{"formula": "La6Ge3SeS2", "sg": "C2/m, monoclinic", "xc": "r²SCAN+rVV10", "calculated band gap [eV]": 0.00}